Calculated properties

TPSS run on NiIrFeNb (Pmmm) finished: magnetic moment = 1.68 μB/formula unit
r2SCAN run on GaCsTe2 (I4/mcm) finished: total magnetic moment = 0.00 μB/formula unit